lithium calcium germanate [I$\bar{4}$2m], (001) facet by DD-RSH-CAM, as a correction to r2SCAN+rVV10 → surface IP (DD-RSH-CAM) 7.39 eV, surface DD-RSH-CAM electron affinity -0.81 eV